With hybrid DFT (HSE06), we obtain for monoclinic BaLu2HfO6 (P2_1) a cell volume V of 277.0 Å³ and a number of formula units Z of 2. With r2SCAN+U+rVV10, we obtain for monoclinic TlCuScCl6 (C2) a cell volume V (Z = 2) of 486.2 Å³.